{"compound": "Ni7InGe2", "space_group": "No. 139", "method": "r2SCAN", "conventional cell volume (Z = 2) [Å³]": 258.2}
{"compound": "ScAgZnAl", "space_group": "No. 216", "method": "OFR2", "volume of the unit cell [Å³]": 265.7, "number of formula units Z": 4}